Computed values

Q: What does DFT (r2SCAN) give for AlNi<sub>4</sub>Si<sub>2</sub> [P2<sub>1</sub>/m]?
A: The R at λ = 450 nm is 41 %, the R at λ = 550 nm is 47 %, the R at λ = 633 nm is 51 % and the R at λ = 650 nm is 53 %.